| Formula | Space group | Functional | Result |
|---|---|---|---|
| SbS | No. 164 | HSE06+SOC | S (undoped, τ ∝ 1/DOS, 300 K) -151 μV K⁻¹; S (undoped, τ ∝ 1/DOS, 600 K) -103 μV K⁻¹; S (undoped, τ ∝ 1/DOS, 900 K) -77 μV K⁻¹ |
| pyrite-type MgTe2 | Pa-3 | r2SCAN+SOC | S (undoped, τ ∝ 1/DOS, 900 K) -226 μV K⁻¹ |